formula; space group; functional; result
AlCaF5; Immm, No. 71; GGA-PBEsol; "unit cell volume 187.3 Å³; number of formula units Z 2; volume per atom 13.38 Å³"
SrCa4Si2; Pbam; r²SCAN; unit cell volume (Z = 2) 446.2 Å³
CN2Na2; C2/m, No. 12; PET-OMat-S (machine-learned potential); "unit cell volume 134.2 Å³; number of formula units Z 2"
As2V3; P4/m, No. 83; GGA-PBEsol; "unit cell volume 283.4 Å³; number of formula units Z 4"
BN; P-6m2, No. 187; LDA; "unit cell volume 33.62 Å³; number of formula units Z 2; volume per atom 8.405 Å³"
CrIrO6Ru; P42nm, No. 102; r²SCAN; unit cell volume (18 atoms) 184.3 Å³
HfSi4TaTi2; Pmmm, No. 47; GGA-PBE; unit cell volume (8 atoms) 126.0 Å³
CuH4Zr3; P4/mmm, No. 123; r²SCAN; unit cell volume (8 atoms) 89.92 Å³
Na3Tl3VI8; R-3m; r2SCAN+U+rVV10; "unit cell volume (hexagonal axes) 1728 Å³; number of atoms in the cell 45; volume per atom 38.40 Å³"
Si2Ti; Fm-3m, No. 225; MACE-MPA-0 (machine-learned potential); "unit cell volume 199.0 Å³; number of atoms in the cell 12"
BiCs2K; P63/mmc, No. 194; HSE06+D3; unit cell volume (Z = 2) 389.5 Å³
Mo2ReS8V; P-6m2, No. 187; PBE+D3(BJ); "unit cell volume 203.8 Å³; number of atoms in the cell 12"
Ni2RaSi2; Cmcm, No. 63; r2SCAN+rVV10; unit cell volume (Z = 4) 406.6 Å³
HfIn2RhRu2; P4/mmm, No. 123; r²SCAN; "unit cell volume 99.48 Å³; number of formula units Z 1"
Al2Te4Zn; Fd-3m, No. 227; PET-MAD-S 1.6 (machine-learned potential); unit cell volume (56 atoms) 1542 Å³
Al3GaP4; P-43m, No. 215; HSE; unit cell volume (8 atoms) 164.0 Å³
Cs2PdI6; I4/mmm; r²SCAN; "unit cell volume 767.2 Å³; number of atoms in the cell 18"
IrNi; Pmmn, No. 59; MACE-MPA-0 (machine-learned potential); "unit cell volume 51.69 Å³; number of formula units Z 2"
Al3N4Sc; Pm-3m, No. 221; r²SCAN; "unit cell volume 73.46 Å³; number of formula units Z 1"
SSeZr2; Imm2, No. 44; LDA; "unit cell volume 145.7 Å³; number of formula units Z 2"
RuTeTi; F-43m, No. 216; r²SCAN; "unit cell volume 227.2 Å³; number of formula units Z 4"
Cu2Sc; I4/mmm, No. 139; GGA-PBEsol; "unit cell volume 87.12 Å³; number of formula units Z 2"
HfNiCuAl; Imm2; r2SCAN+rVV10; unit cell volume (8 atoms) 112.4 Å³
Al2Ni5Pd; P4/mmm, No. 123; r²SCAN; "unit cell volume (8 atoms) 92.80 Å³; volume per atom 11.60 Å³"